Q: What does HSE06 hybrid DFT give for monoclinic Ag3SbTe4 [C2/m]?
A: The calculated band gap with SOC is 0.00 eV.

Task: estimate the PBEsol+DMFT result for tetragonal CaCoMnGe2 [I-4m2] (+1% (001) biaxial strain).
Answer: calculated band gap 0.00 eV

Task: estimate the r2SCAN meta-GGA result for rhombohedral ordered Hf0.25Zr0.75N(10-11) surface [R-3m] (top layer a half layer of N, then Zr, N and Hf and, on the other side, top layer a half layer of N, then Zr, N, Zr, N and Hf).
Answer: mean surface energy γ 2.61 J/m2 and mean direction-averaged surface stress (tensile positive) -0.7 N/m

Q: What does HSE06 hybrid DFT give for tetragonal ordered W1.5Mo1.5Al [P-4m2]?
A: The calculated band gap is 0.00 eV.

Task: estimate the r²SCAN + SOC result for orthorhombic Cs2AgTaS4 [Fddd].
Answer: spin splitting ΔEVB 0.00 meV, valence-band spin-splitting strength αv 0.00 eV Å, conduction-band spin splitting 0.00 meV and spin-splitting coefficient α for conduction electrons 0.00 eV Å

Q: What does r²SCAN with HSE06 band edges give for the point defect V_Zn in orthorhombic Zn2BeO3 [Imm2]?
A: The emission linewidth at 300 K for electron capture by the -1 charge state is 0.69 eV.

Q: What does r²SCAN+SOC give for TeI [P-1]?
A: The me* is 0.63 m0.

Task: estimate the r2SCAN meta-GGA result for tetragonal VCu2 [P4/nmm].
Answer: net magnetization 0.00 Bohr magnetons per atom

Q: What does r2SCAN meta-GGA give for the point defect Fe_Ga in gallium mononitride (GaN)?
A: The (0/−) thermodynamic transition level above the valence band edge is 2.51 eV.
In experiments on GaN (wurtzite, P63mc), the defect level below the conduction band is 0.7 eV (for Fe, deep acceptor).

Task: estimate the r2SCAN meta-GGA result for hexagonal ZnWN2 [P63/mmc] (absolute temperature 600 K).
Answer: third-order force as a percentage of the second-order force for classical thermal displacements 16, % of heat-carrying phonon scattering from 4ph processes 31 and percent of lattice heat conduction due to interband phonon tunneling 4

Task: estimate the r2SCAN meta-GGA result for hexagonal PrMgGa [P-62m].
Answer: ΔEf -0.55 eV/atom

Task: estimate the r²SCAN with HSE06 band edges result for the point defect Mo_i in tetragonal La2MoO6 [I41/acd].
Answer: (0/−) thermodynamic transition level above the valence band edge 3.57 eV and (0/−) thermodynamic transition level below the conduction band edge 0.43 eV

Task: estimate the r2SCAN meta-GGA result for monoclinic Ca3GaN3 [P21/c].
Answer: electron effective mass at 26° from [101] 0.34 m0 and me* perpendicular to that axis 0.31 m0

Q: What does PET-OMat-S+D3(BJ) (machine-learned potential) give for the point defect V_In^0 (3-fold site) in rhombohedral InAlO3 [R3] (vs. pure elements, 40 atoms/cell)?
A: The formation enthalpy is 7.04 eV.

Task: estimate the r2SCAN meta-GGA result for rhombohedral ScIn2AlN4 [R3m] (+1% (0001) biaxial strain).
Answer: strain energy per atom 3.102 meV per atom and mean in-plane stress σ∥ (positive = tensile) 4.675 GPa

Q: What does r2SCAN meta-GGA give for rhombohedral Mo3S3Br(2-1-13) surface [R-3]?
A: The work function is 5.03 eV.

Q: What does r2SCAN meta-GGA give for hexagonal TaCrP [P-62m] (remark: With all its spins parallel, the crystal lies 48 meV per spin above this order in r2SCAN, which is far less than in the model. So its spins don't follow the model, and none of these values can be relied on)?
A: The average chromium spin moment with its induced spin polarisation included is 1.41 Bohr magnetons.

Task: estimate the r2SCAN meta-GGA result for rutile-type zirconium(IV) oxide [P42/mnm].
Answer: ion-clamped dielectric constant (r²SCAN) 4.67
Experimentally, ZrO2 (phase not stated) has an electronic permittivity of 4.8 (refractive index squared).

Q: What does r2SCAN meta-GGA give for orthorhombic Hf7B4C4 [Immm]?
A: The avg. Bader charge (Hf) is 1.86 e, the avg. Bader charge (B) is -1.11 e and the avg. Bader charge (C) is -2.15 e.

Task: estimate the r²SCAN+U+rVV10 result for the (001) surface plane of tetragonal dirubidium manganese tetrachloride (Rb2MnCl4) [I4/mmm] (top layer Cl, then Rb).
Answer: local magnetic moment of the topmost Mn atoms 4.44 Bohr magnetons

Task: estimate the r2SCAN meta-GGA result for orthorhombic Cs2LiAsO4 [Cmc21] (absolute temperature 300 K).
Answer: frequency below which phonons contribute 50% of κL in 100 nm grains 35 cm⁻¹ and frequency below which phonons contribute 90% of κL in 100 nm grains 132 cm⁻¹

Task: estimate the an optimally tuned hybrid (PBE-based, with a spin-orbit correction) result for cubic cadmium niobate (Cd2Nb2O7) [Fd-3m].
Answer: calculated lowest direct band gap minus fundamental band gap from the optimally tuned hybrid 0.46 eV

Task: estimate the LAK result for tetragonal B5N4P [I-4] (uniaxial [001] strain of +2.4%, laterally clamped).
Answer: calculated band gap 3.75 eV

Q: What does r2SCAN meta-GGA give for cubic TiTaCo2 [Fm-3m]?
A: The unscreened Drude plasma frequency ħω_p is 4.29 eV, the lowest plasmon energy is 16.91 eV, the solar absorptance of an opaque sample is 48 %, the fraction of daylight transmitted by a 10-nm-thick film is 24 % and the absorptive part ε2 of the interband dielectric function averaged from 800 to 2500 nm is 22.